{"compound": "β-PtO2", "space_group": "Pnnm", "method": "DFT (r2SCAN)", "cell volume (6 atoms) [Å³]": 64.32}
{"compound": "Si2CGe", "space_group": "P-4m2", "method": "DFT-LDA", "cell volume [Å³]": 116.6, "number of atoms in the cell": 8}
{"compound": "Ge3 S1 Se1 Te1", "space_group": "Imm2", "method": "hybrid DFT (HSE06)", "cell volume [Å³]": 286.8, "number of formula units Z": 2}
{"compound": "Cu1 S2", "space_group": "Pnnm", "method": "AM05", "cell volume [Å³]": 95.06, "number of atoms in the cell": 6}